Simulation summary

According to r²SCAN+U, monoclinic Ag3FeO8V2 (C2/c, No. 15) has a phonon cutoff frequency of 905 1/cm, a frequency of the highest longitudinal optical (LO) mode at the Γ point of 900 1/cm, a centroid of the phonon DOS of 323 1/cm, a Debye temperature θD from the average phonon frequency of 619 K, a largest phonon band gap of 242 1/cm and a ZPE of 60.0 meV/atom.
At the HSEsol level, the (010) surface of Nb8Fe (Fmmm) (9.7 Å film) shows a work function Φ of 3.98 eV.